Computed values

formula, method, remark, result
MgCu2(111)/hexagonal CdSe(10-10), r2SCAN+rVV10 with HSE06 band edges, this method failed a lab check: a barrier's change between two metals on one substrate, electron Schottky barrier -0.000658 eV; hole Schottky barrier 1.46 eV
Pm-3m MgAu(110) on P63mc AlN(10-10), r2SCAN+rVV10 with HSE06 band edges, this method failed a lab check: a barrier's change between two metals on one substrate, electron Schottky barrier 3.05 eV; hole Schottky barrier 2.59 eV
P213 CoSi(110) on P21/c As2Se3(010), r2SCAN+rVV10 with HSE06 band edges, this method failed a lab check: a barrier's change between two metals on one substrate, electron Schottky barrier 1.56 eV; hole Schottky barrier 0.41 eV
TiRu(100)/LiNbO3(11-20), r2SCAN+rVV10 with HSE06 band edges, this method failed a lab check: a barrier's change between two metals on one substrate, electron Schottky barrier 0.56 eV; hole Schottky barrier 4.48 eV
film of Pd(111) on BaWO4(001), r2SCAN+rVV10 with HSE06 band edges, -, electron Schottky barrier 2.72 eV
YRh2(110)/GaP(110), r2SCAN+rVV10 with HSE06 band edges, this method failed a lab check: a barrier's change between two metals on one substrate, electron Schottky barrier 1.30 eV; hole Schottky barrier 0.915 eV
V2AlC(0001)/GdAlO3(100), r2SCAN+rVV10 with HSE06 band edges, this method failed a lab check: a barrier's change between two metals on one substrate; 4f levels left out, electron Schottky barrier 2.29 eV; hole Schottky barrier 4.55 eV
NiGa on diamond(110), r2SCAN with HSE06 band edges, this method failed its lab check, electron Schottky barrier 4.27 eV; hole Schottky barrier 1.03 eV
4H-SiC channel with a B0.9Hf0.1O0.94N0.4 dielectric, r2SCAN with hybrid band edges, a learned potential made the glass; this method failed a lab check: barrier for electrons, conduction band offset (B0.9Hf0.1O0.94N0.4 relative to 4H-SiC) 2.443 eV
PtAl2 on diamond(001), r2SCAN with HSE06 band edges, this method failed its lab check, electron Schottky barrier 4.68 eV; hole Schottky barrier 0.61 eV
Sr on Ga2AsSb(001), r2SCAN with HSE06 band edges, this method failed a lab check: a barrier's change between two contacts on one III–V crystal; this method failed a lab check: a barrier's change between two nitrides or other such compounds on Si or Ge, electron Schottky barrier -0.17 eV; hole Schottky barrier 0.59 eV
interface between YCu5 and InAlP2(001), r2SCAN with HSE06 band edges, this method failed its lab check, electron Schottky barrier 0.70 eV; hole Schottky barrier 1.54 eV
YSe(100)/cubic CdS(100), r2SCAN+rVV10 with HSE06 band edges, this method failed a lab check: a barrier's change between two metals on one substrate, electron Schottky barrier -0.53 eV; hole Schottky barrier 2.64 eV
NbAl3 on AlN(10-10), r2SCAN with HSE06 band edges, this method failed its lab check, electron Schottky barrier 2.49 eV; hole Schottky barrier 3.12 eV
CuGa2 on GaAs(110), r2SCAN with HSE06 band edges, this method failed its lab check, electron Schottky barrier 0.81 eV; hole Schottky barrier 0.42 eV
Fm-3m VH2(111) on P63/m Ba4Ta2O9(0001), r2SCAN+rVV10 with HSE06 band edges, this method failed a lab check: a barrier's change between two metals on one substrate, electron Schottky barrier 4.76 eV; hole Schottky barrier 0.84 eV
LaGa2(0001)/hexagonal MoTe2(0001), r2SCAN+rVV10 with HSE06 band edges, this method failed a lab check: a barrier's change between two metals on one substrate, electron Schottky barrier 0.53 eV; hole Schottky barrier 0.67 eV
Co2Si(100)/cubic CuI(110), r2SCAN+rVV10 with HSE06 band edges, this method failed a lab check: a barrier's change between two metals on one substrate, electron Schottky barrier 1.74 eV; hole Schottky barrier 0.815 eV
I41md NbP(101) on P-3m1 MgAl2C2(0001), r2SCAN+rVV10 with HSE06 band edges, this method failed a lab check: a barrier's change between two metals on one substrate, electron Schottky barrier 1.52 eV; hole Schottky barrier 1.01 eV
I4/mmm Pt2Si(100) on P-62m SrAs(10-10), r2SCAN+rVV10 with HSE06 band edges, this method failed a lab check: a barrier's change between two metals on one substrate, electron Schottky barrier 0.07 eV; hole Schottky barrier 0.51 eV
Mo2N(001)/SrHBr(001), r2SCAN+rVV10 with HSE06 band edges, this method failed a lab check: a barrier's change between two metals on one substrate, electron Schottky barrier 0.89 eV; hole Schottky barrier 3.89 eV
I4/mmm TaNi2(001) on P-4m2 InGaSb2(001) [zincblende (100)], r2SCAN+rVV10 with HSE06 band edges, this method failed a lab check: a barrier's change between two metals on one substrate, electron Schottky barrier -0.07 eV; hole Schottky barrier 0.19 eV
P4/mmm MnAl(001) on F-43m CdS(100), r2SCAN+rVV10 with HSE06 band edges, this method failed a lab check: a barrier's change between two metals on one substrate, electron Schottky barrier 0.70 eV; hole Schottky barrier 1.41 eV
interface between Ir2Si and GaN(0001), r2SCAN with HSE06 band edges, this method failed its lab check, electron Schottky barrier 0.71 eV; hole Schottky barrier 2.44 eV